Calculated properties

Q: What does PBE give for cubic TmSb [F-43m, #216]?
A: The unit cell volume is 346.4 Å³ and the number of formula units Z is 4.

Task: estimate the PBEsol result for Pd4Ag2Au3 [Immm].
Answer: cell volume V (18 atoms) 283.2 Å³

Q: What does PBE give for orthorhombic SrTiO3 [Amm2, #38]?
A: The volume of the unit cell is 123.2 Å³ and the number of formula units Z is 2.

Task: estimate the PBE result for LaTaN2F2 [Cmc21].
Answer: conventional cell volume (Z = 4) 359.6 Å³ and volume per atom 14.98 Å³

Task: estimate the SevenNet-l3i5 (machine-learned potential) result for tetragonal Ba2PbSnO6 [P4/mmm, #123].
Answer: unit-cell volume 156.4 Å³, number of formula units Z 1 and volume per atom 15.64 Å³

Task: estimate the r2SCAN result for monoclinic Cd2Sn2As3N [C2, #5].
Answer: cell volume (Z = 2) 391.5 Å³ and volume per atom 24.47 Å³

Q: What does r2SCAN give for tetragonal LaNi2Sb2 [P4/nmm, #129]?
A: The unit cell volume is 202.4 Å³ and the number of atoms in the cell is 10.

Task: estimate the PET-MAD-S 1.6+D3(BJ) (machine-learned potential) result for trigonal TiSn3S2Se6 [P3m1, #156].
Answer: cell volume V 292.2 Å³ and number of formula units Z 1

Q: What does r2SCAN give for orthorhombic LaMn2GeC [Cmcm, #63]?
A: The unit cell volume is 337.4 Å³ and the number of atoms in the cell is 20.

Task: estimate the r2SCAN+D3(BJ) result for triclinic ordered InSe2.5S0.5 [P1, #1].
Answer: cell volume (8 atoms) 224.2 Å³

Task: estimate the PET-OMat-S (machine-learned potential) result for Cu4Hf2Se5S [Pm].
Answer: conventional cell volume (12 atoms) 255.1 Å³ and volume per atom 21.26 Å³

Task: estimate the r2SCAN result for rhombohedral RaSr2TeO6 [R3m, #160].
Answer: volume of the conventional unit cell (hexagonal axes) 477.6 Å³, number of atoms in the cell 30 and volume per atom 15.92 Å³

Task: estimate the HSE06 result for tetragonal NbCrN [P4/nmm, #129].
Answer: unit cell volume 65.28 Å³ and number of atoms in the cell 6

Task: estimate the r2SCAN result for orthorhombic Ti3MoRu4 [Pmmm, #47].
Answer: unit cell volume 115.9 Å³ and number of atoms in the cell 8

Task: estimate the MACE-MPA-0 (machine-learned potential) result for Y3PtGa3Sn2 [P-62m].
Answer: volume of the conventional unit cell 203.6 Å³, number of formula units Z 1 and volume per atom 22.63 Å³

Task: estimate the PBEsol result for Mg3S2Se [Cc].
Answer: unit cell volume 568.7 Å³, number of atoms in the cell 24 and volume per atom 23.70 Å³

Q: What does r2SCAN give for rhombohedral CaIn2TiO6 [R3, #146]?
A: The cell volume (hexagonal axes, 30 atoms) is 365.7 Å³ and the volume per atom is 12.19 Å³.

Q: What does PBEsol give for orthorhombic InAs [Immm, #71]?
A: The unit cell volume (Z = 2) is 92.36 Å³.

Q: What does r2SCAN give for tetragonal W2B [I4/mcm, #140]?
A: The cell volume V is 147.1 Å³, the number of atoms in the cell is 12 and the volume per atom is 12.26 Å³.

Task: estimate the r2SCAN+rVV10 result for trigonal BaSr2Cl6 [P-3m1, #164].
Answer: conventional cell volume (9 atoms) 264.7 Å³

Q: What does rSCAN give for tetragonal VO2F [P4/mmm, #123]?
A: The cell volume (Z = 1) is 49.76 Å³.

Task: estimate the PBEsol result for trigonal Ti3C2 [P-3m1, #164].
Answer: unit cell volume (Z = 1) 58.85 Å³ and volume per atom 11.77 Å³

Q: What does r2SCAN+rVV10 give for trigonal YSc2I4Br2 [P-3m1, #164]?
A: The unit cell volume (9 atoms) is 284.5 Å³.

Q: What does PBE give for trigonal BiAuNiSn [P3m1, #156]?
A: The unit cell volume (Z = 1) is 87.04 Å³.